Computed values

Ba2Pt6GeAs (R-3m) | PET-MAD-S 1.6 (machine-learned potential) | conventional cell volume (hexagonal axes, Z = 3) 651.5 Å³
La$_{2}$Mg$_{3}$In$_{4}$ (Cmce) | r2SCAN | conventional cell volume 954.0 Å³ | number of atoms in the cell 36
Ge5As2Te (C2/m) | r²SCAN+rVV10 | volume of the conventional unit cell (Z = 4) 806.1 Å³
CsNCO (R3m) | WC | cell volume (hexagonal axes) 319.8 Å³ | number of formula units Z 3 | volume per atom 26.65 Å³
KAg3HfTe4 (P-43m) | AM05 | unit cell volume (Z = 1) 311.3 Å³ | volume per atom 34.58 Å³
Pb$_{3}$MnCl$_{8}$ (C222) | r²SCAN+U+rVV10 | volume of the conventional unit cell 763.2 Å³ | number of atoms in the cell 24 | volume per atom 31.80 Å³
cubic BaZrO$_{3}$ | PBE | unit cell volume 75.75 Å³ | number of formula units Z 1
Rb$_{4}$CeSc$_{3}$Te$_{8}$ (R-3m) | r²SCAN+rVV10 | volume of the conventional unit cell (hexagonal axes) 1691 Å³ | number of atoms in the cell 48
CaCdAgIn (F-43m) | HSE06 | unit cell volume (16 atoms) 367.6 Å³
foordite SnNb$_{2}$O$_{6}$ | r²SCAN+rVV10 | unit cell volume 462.6 Å³ | number of formula units Z 4
PdBi$_{4}$ (Im-3m) | r²SCAN+rVV10 | cell volume (10 atoms) 300.9 Å³
δ-NbN | PBEsol | volume of the unit cell (8 atoms) 84.08 Å³
PdCu$_{6}$Au$_{5}$ (P4/mmm) | r2SCAN | conventional cell volume 171.6 Å³ | number of atoms in the cell 12
YMg$_{2}$O$_{2}$(PO$_{4}$) (P-1) | r²SCAN+rVV10 | unit cell volume 237.4 Å³ | number of formula units Z 2 | volume per atom 11.87 Å³
cobaltite (CoAsS) | PET-OMat-S (machine-learned potential) | conventional cell volume 173.9 Å³ | number of atoms in the cell 12
MgTiO3 (P4mm) | PET-OMAD-S (machine-learned potential) | unit cell volume 60.67 Å³ | number of formula units Z 1 | volume per atom 12.13 Å³